Calculated properties

Ag2RbSbSe4 in No. 121 by r2SCAN+rVV10 => ΔEf -0.43 eV/atom
RhSiTi in No. 62 by r2SCAN meta-GGA => ΔEf -1.03 eV/atom
Ga2MnPt2Ti in No. 164 by r2SCAN meta-GGA => ΔEf -0.77 eV/atom
Ge3MoP5 in No. 2 by r2SCAN meta-GGA => ΔEf -0.14 eV/atom